Simulation summary

formula, space group, system, theory, remark, result, experiment
TaCaKS₄, P2₁/m, -, r2SCAN+rVV10, -, energy above hull 36 meV/atom; cohesive energy 5.01 eV/atom; density 3.44 g/cm³; formation energy with spin-orbit coupling -1.616 eV/atom, -
Mg₂SrS₃, P3̄m1, "substitutional Li on the Mg site (Li_Mg), in the growth regime where the defect forms most readily", r2SCAN with HSE06 band edges, further charges may be stable, formation energy with Fermi level at valence band top (charge +1) 1.10 eV; formation energy with Fermi level at valence band top (charge 0) 1.01 eV; formation energy with Fermi level at valence band top (charge -1) 1.49 eV, -
YMn2O5, Pbam, at 300 K, r2SCAN+U, -, lattice thermal conductivity (a) 8.0 W/(m K); lattice thermal conductivity (b) 11 W/(m K); lattice thermal conductivity (c) 14 W/(m K), -
Fr₆Se₂IBr, P6̄m2, ε_biax = +2% in the (0001) plane, DFT (r2SCAN), -, lowest optical phonon at the zone centre (negative if imaginary) -30.49 cm⁻¹; mean electronic relative permittivity 3.113; long-wavelength refractive index (mean over directions) 1.764, -
Zn₄P₆S₁₈, C2/m, -, r2SCAN+rVV10, -, rms displacement along one axis at 0 K (Zn) 0.051 Å; rms displacement along one axis at 0 K (P) 0.050 Å; rms displacement along one axis at 0 K (S) 0.059 Å, -
Ni8GeAs2, C2/m, -, DFT (r2SCAN), -, quadrupole coupling size (As) 26.0 MHz; highest NQR line (As) 14.4 MHz, -
ScCoKBr₆, C2, -, r2SCAN+U+rVV10, -, energy above hull 27 meV/atom; density 3.69 g/cm³, -
CaLuO(BO3), Pnma, at 300 K, DFT (r2SCAN), -, lattice thermal conductivity within one 100 nm grain (a) 1.4 W/(m K); lattice thermal conductivity within one 100 nm grain (b) 3.4 W/(m K); lattice thermal conductivity within one 100 nm grain (c) 1.7 W/(m K), -
NZP-type CsZr₂P₃O₁₂, -, -, DFT (r2SCAN), -, mean Bader basin volume (Cs) 34.2 Å³; mean Bader basin volume (Zr) 10.1 Å³; mean Bader basin volume (P) 2.7 Å³; mean Bader basin volume (O) 16.7 Å³, -
InSrIO₆, P3̄1c, -, DFT (r2SCAN), -, field gradient Vzz (O) 13.9 ×10²¹ V/m²; field gradient's asymmetry (O) 0.41; quadrupole coupling size (O) 8.58 MHz; highest NQR line (O) 2.50 MHz, -
In₅Mg₂Ca, I4/mmm, -, DFT (r2SCAN), -, resistivity times mean free path along worst axis 14.8 ×10⁻¹⁶ Ω m², -
CdTl₂Se₄, I4̄, -, r2SCAN + SOC, -, valence split off energy 0.35 eV; valence spin splitting 0.00 meV; valence spin splitting coefficient α 0.36 eV Å; conduction spin splitting 0.00 meV; conduction spin splitting coefficient α 0.37 eV Å, -
CuAlSnSe4, I-4, +1% biaxial strain in the (001) plane, LAK, -, volume 26.6 Å³ per atom, -
AlInAs₂(112) [zincblende (110)] on an InGaN₂(100) [wurtzite (11-20)] substrate, -, -, r2SCAN+rVV10, -, work of separation 1.48 J/m²; shortest distance across 1.87 Å; interface dipole 0.771 eV, -
ZrP₂Se₆, R3, T = 600 K, r2SCAN+rVV10, -, frequency below which heat is carried in 100 nm grains (50%) 35 cm-1; frequency below which heat is carried in 100 nm grains (90%) 105 cm-1, -
CuSc5Se4, I4/m, -, DFT (r2SCAN), "metallic, and in good metals electrons carry most of the heat", bulk over shear modulus 1.61; longitudinal sound speed 5.47 km/s; transverse sound speed 3.19 km/s; mean sound speed 3.54 km/s; Debye temperature 387 K; minimum lattice thermal conductivity 0.89 W/(m K), -
ZrS₂, R3̄m, -, r2SCAN + SOC, "The undoped crystal's own electrons and holes change the coefficient by 10 μV/K or more up to 10¹⁸ per cm³ at 900 K, and the second set's often at heavier doping and lower temperature too. Those values hang on the gap, and on giving electrons and holes the same relaxation time. r2SCAN usually makes a gap too narrow. HSE06 gives these bands a gap of 1.62 eV", undoped conductivity over relaxation time (600 K) 0.00025 ×10¹⁸ per Ω m s; undoped conductivity over relaxation time (900 K) 0.016 ×10¹⁸ per Ω m s, -
Pd₂NiSe, Cmcm, "(010) surface, spin-restricted", DFT (r2SCAN), -, work function 5.02 eV, -
NiVB₂O₆, P1̄, -, r2SCAN+U, -, shear modulus 91.0 GPa; Young's modulus 235 GPa; Poisson ratio 0.29; density 4.30 g/cm³; hydrostatic bulk modulus 178 GPa; universal anisotropy index 0.81, -
W₇V₂, P3̄m1, -, DFT (r2SCAN), -, states at the Fermi level per eV per atom of its element (V 3d) 0.49; states at the Fermi level per eV per atom of its element (W 5d) 0.25, -
Cs3PbMn2Cl9, P-3m1, -, hybrid DFT (HSE06), -, calculated band gap 4.38 eV, -
Pd₂RuLa₃Li₃, P6̄2m, (0001) surface, r2SCAN+rVV10, -, surface energy 0.91 J/m², -
Nb₂Hf₂B₃, C2/m, ε_biax = -1% in the (001) plane, PBEsol+DMFT, -, largest lasting moment of a d shell in the paramagnet 0.051 μB; largest instantaneous moment of a d shell 1.673 μB; mass enhancement of the quasiparticles 1.046, -
GaCu₂CaS₄, I4̄2m, -, hybrid DFT (HSE06), -, calculated band gap 0.00 eV, -
MoTiN₂, P6₃/mmc, -, PET-OMat-S (machine-learned potential), -, volume 9.9 Å³ per atom, -
InTi₂N, P6₃/mmc, -, DFT (PBEsol), -, density of states within about 0.4 eV of the Fermi level 0.530 states/eV per atom, -
Zn₄CdS₅, Imm2, "(100) surface, 3.8 Å thick layer", HSEsol, doubtful: it includes the strain energy of another functional's geometry, surface energy 0.40 J/m², -
CrOHF, P2₁2₁2₁, -, r2SCAN+U, -, "electrons per atom (filled shells, F 2p) 5.7; band centre from the valence band top (filled shells, F 2p) -6.09 eV", -
zinc blende CdS, -, substitutional F on the S site (F_S), hybrid DFT (HSE06), further charges may be stable, transition level above valence band (+1/0) 2.08 eV; transition level below conduction band (+1/0) 0.03 eV, "CdS (P63mc): defect level below the conduction band 35.1 meV (for F, donor, S site)"
C7H5F2NO, P21/c, -, r2SCAN+rVV10, -, formation energy -0.44 eV per atom, -
Nb₂Se₉, P1̄, -, DFT (r2SCAN), -, band gap's slope at 300 K (by vibrations at a fixed lattice) -1.08 meV/K; band gap's zero point shift (by vibrations at a fixed lattice) -143 meV; band gap's shift at 300 K (by vibrations at a fixed lattice) -377 meV, -
MgPtTeO6, P-31c, -, DFT (r2SCAN), -, mean on site force constant (Mg) 103 N/m; mean on site force constant (Pt) 766 N/m; mean on site force constant (Te) 704 N/m; mean on site force constant (O) 259 N/m, -